DFT results

Calculations on orthorhombic IrLuGe (Pnma) with r2SCAN meta-GGA yield a unit-cell volume (Z = 4) of 213.2 Å³.